## La5W2O12 in #12
DFT-HSE06 results
high-frequency dielectric constant ε∞: 4.57
RI: 2.14
optical birefringence: 0.328
sub-bandgap reflectance: 0.131
electronic polarizability αe: 37.9 Å³ per formula unit

## CaLa2Se4 in #122, (211) surface
r²SCAN+rVV10 results
surface energy γ: 0.80 J/m²

## NaCaHfNbO6 in F-43m, on the lattice of NaSrHfNbO6
mBJ results
me*: 0.69 m0

## Hf0.65Al0.2Si0.15O0.76N0.76 glass
r²SCAN+rVV10 results
remark: a learned potential made the glass; this method failed its lab check; its conductivities tend to be low
Allen–Feldman (AF) thermal conductivity at room temperature: 0.763 W/(m K)
Dth at room temperature: 0.318 mm²/s

## α-La2WO6, La_i, in the growth limit that most favours this defect
r²SCAN with HSE06 band edges results
remark: further charges may be stable
defect formation energy at mid-gap: -2.08 eV

## K3ZnFe2F9 in #5
r²SCAN+U results
occupation n_2p per F atom: 5.8
fluorine 2p band centre (filled states only, valence band top at zero): -5.08 eV

## CaY2Se4 in #10, Ca_i⁰, calculated in a cell of 28 atoms
SOGGA11-X results
remark: doubtful: the k-mesh, or the interpolation on it, may be too coarse
computed widest band gap in the vicinity of the Fermi level: 2.366 eV

## Ca3Fe6Sn2O16 in #6
r²SCAN+U results
rate of change of the band gap with pressure: -10.4 meV/GPa
computed dE_g/d ln V: 1.61 eV
computed direct-gap volume deformation potential aV: 1.61 eV
d(log moment)/d(log volume): 0.05
K: 154 GPa

## wurtzite GaP in #186
DFT-r2SCAN results
Kurtz–Perry effective second-harmonic generation coefficient dKP: 23.9 pm/V
maximum SHG coefficient d for parallel pump and harmonic polarizations: 56.1 pm/V
Miller's ratio: 0.044 pm/V

## Mg2RhZn in Cmcm
DFT-r2SCAN results
E_form: -0.42 eV/atom

## GdCuHg6Zn8Se8S8 in Cm, (11-3) surface
r²SCAN+rVV10 results
surface energy γ: 0.51 J/m²

## Ag4Au4Sb in I4/mmm
DFT-r2SCAN results
ρ × λ (worst axis): 14.5 ×10⁻¹⁶ Ω m²

## Sr2InSbO6 in #12
DFT-r2SCAN results
elastic stiffness C44: 45.7 GPa
elastic stiffness C55: 80.1 GPa
elastic stiffness C66: 42.8 GPa
elastic stiffness C15: -4.1 GPa
elastic stiffness C25: -5.6 GPa
elastic stiffness C35: -13.1 GPa

## TlAgB2Cl8 in R-3
r²SCAN+rVV10 results
electric field gradient Vzz at Tl: -1.11 ×10²¹ V/m²
EFG asymmetry (Tl): 0.00
electric field gradient Vzz at Ag: -1.33 ×10²¹ V/m²
EFG asymmetry (Ag): 0.00
electric field gradient Vzz at B: -0.125 ×10²¹ V/m²
EFG asymmetry (B): 0.00

## Sc6Rh2Pd in Fmmm
DFT-r2SCAN results
Js: 0.22 T
spin polarization at EF: 28 %

## CsAcMnS4 in #11
r²SCAN+rVV10 results
actinium 5f band centre (filled states only, valence band top at zero): -2.39 eV
occupation n_3p per S atom: 4.7
sulfur 3p band centre (filled states only, valence band top at zero): -2.45 eV

## SrNi2F6 in P-31m, (10-11) surface, ending in F over F and Ni, from the bulk band edges
r²SCAN+U results
surface electron affinity: 2.46 eV

## LaY2LuO6 in #156, -1.5% isotropic strain within the (0001) plane
DFT-r2SCAN results
frequency of the lowest Γ-point optical mode (negative values denote imaginary frequencies): 66.95 cm⁻¹
ε∞ (isotropic average): 4.250
long-wavelength index of refraction (isotropic average): 2.062
optical birefringence (extraordinary minus ordinary): -0.054

## ZnSiF6 in #148
DFT-r2SCAN results
net spin moment: 0.00 μB/atom

## perovskite YScO3, N_O, 8d site (0.19, 0.57, 0.69)
r²SCAN with HSE06 band edges results
remark: further charges may be stable
free-to-bound emission linewidth at room temperature (electron capture in charge state 0): 0.67 eV

## Hf6C3ON2 in #12
DFT-r2SCAN results
electric field gradient Vzz at O: -0.69 ×10²¹ V/m²
EFG asymmetry (O): 0.30
unsigned quadrupole coupling constant (QCC) of O: 0.429 MHz
frequency of the uppermost O NQR line: 0.127 MHz
electric field gradient Vzz at N: -0.61 ×10²¹ V/m²
EFG asymmetry (N): 0.44

## W2ReRh3 in #13
DFT-r2SCAN results
E_form: -0.20 eV/atom

## RbAgC2 in #123
MACE-MPA-0 (machine-learned potential) results
frequency of the lowest Γ-point optical mode (negative values denote imaginary frequencies): 47.17 cm⁻¹

## C4H4O4Pb in #14
r²SCAN+rVV10 results
occupation n_2p per C atom: 2.5
carbon 2p band centre (filled states only, valence band top at zero): -5.18 eV
occupation n_2p per O atom: 4.7
oxygen 2p band centre (filled states only, valence band top at zero): -3.31 eV